Simulation summary

L12 uranium trialuminide was studied in PBEsol (remark: in its own antiferromagnetic order), where its magnetic moment per formula unit equals 0.00 μB.
Within r2SCAN, Sc$_{3}$YO$_{6}$ in P2$_{1}$/m is found to have a magnetic moment per formula unit of 0.00 μB.
Within r2SCAN+rVV10, Mo$_{2}$Nb$_{2}$O$_{11}$ in C2/m is found to have a magnetic moment per formula unit of 0.00 μB.
Within r2SCAN, CdTe (cadmium telluride) is found to have a magnetic moment per formula unit of 0.00 μB.
Fe4CoAl5 in P4/mmm was studied in r2SCAN, where its magnetic moment per formula unit equals 0.00 μB.
Cs$_{2}$SbP in P2$_{1}$2$_{1}$2$_{1}$ was studied in r2SCAN+rVV10, where its magnetic moment per formula unit equals 0.00 μB.
Within HSEsol, tetragonal SnRuSrBaO₆ in I-4, no. 82 (remark: another spin order may be lower) is found to have a magnetic moment per formula unit of 2.0 μB.
Within r2SCAN, Ba2Sr2Cu3CoO12 in Pm is found to have a magnetic moment per formula unit of 4.05 μB.
VScBr$_{6}$ in P$\bar{3}$1m was studied in HSE06 (remark: another spin order may be lower), where its magnetic moment per formula unit equals 2.0 μB.
Zr3Cu8P7 in R-3m was studied in r2SCAN, where its magnetic moment per formula unit equals 0.00 μB.
PbCoAg$_{2}$ in Fm$\bar{3}$m was studied in WC (remark: not the ground state), where its magnetic moment per formula unit equals 1.68 μB.
Ga4O5F2 in C2/m was studied in rev-vdW-DF2, where its magnetic moment per formula unit equals 0.00 μB.
Within HSE06+D3, GaOCl (gallium oxychloride) in Pca2$_{1}$ is found to have a magnetic moment per formula unit of 0.00 μB.
Within PBE+U, NiSnO3 in R-3 is found to have a magnetic moment per formula unit of 0.00 μB.
PbK$_{2}$S$_{3}$ in Cmc2$_{1}$ was studied in r2SCAN+rVV10, where its magnetic moment per formula unit equals 0.00 μB.
Within PBE, Cr2PdB in I-4 is found to have a magnetic moment per formula unit of 0.00 μB.
pyrochlore La2Hf2O7 in Fd-3m was studied in r2SCAN, where its magnetic moment per formula unit equals 0.00 μB.
Mg12C15H16Cl24 in P3 was studied in r2SCAN, where its magnetic moment per formula unit equals 0.00 μB.
Bi$_{3}$RhSr in I4mm was studied in r2SCAN, where its magnetic moment per formula unit equals 0.00 μB.
quadruple perovskite CaCu3Fe4O12 in Im-3 was studied in r2SCAN+U, where its magnetic moment per formula unit equals 0.00 μB.
Co7AuIn4 in P2/m was studied in PBEsol (remark: another spin order may be lower), where its magnetic moment per formula unit equals 7.37 μB.
Cs16Ag7Bi8InBr48 in I4 was studied in HSEsol, where its magnetic moment per formula unit equals 0.00 μB.
BeLiAs in R$\bar{3}$m was studied in r2SCAN, where its magnetic moment per formula unit equals 0.00 μB.
Within r2SCAN, Sn$_{9}$Pd$_{6}$Zr$_{5}$ in Pnna is found to have a magnetic moment per formula unit of 0.00 μB.
Ir$_{3}$Ru$_{2}$Mg in P$\bar{6}$2m was studied in r2SCAN, where its magnetic moment per formula unit equals 0.00 μB.
Within r2SCAN, Co$_{2}$MgLa$_{6}$ in Immm is found to have a magnetic moment per formula unit of 0.00 μB.
Within r2SCAN+U, Mg2FeV4O2(PO4)4(OH)2 in P-1 (remark: the magnetic order is undecided) is found to have a magnetic moment per formula unit of 12.00 μB.
Within r2SCAN+rVV10, sulvanite copper niobium sulfide in P$\bar{4}$3m is found to have a magnetic moment per formula unit of 0.00 μB.
Within r2SCAN, CuBiF$_{5}$ in C2/c is found to have a magnetic moment per formula unit of 0.00 μB.
Within r2SCAN+rVV10, GeSi2Se6 in Fdd2 is found to have a magnetic moment per formula unit of 0.00 μB.
Within r2SCAN, PtZr$_{3}$C in Pnma is found to have a magnetic moment per formula unit of 0.00 μB.
VPt4Ge3 in I4/mmm was studied in BEEF-vdW (remark: another spin order may be lower), where its magnetic moment per formula unit equals 1.88 μB.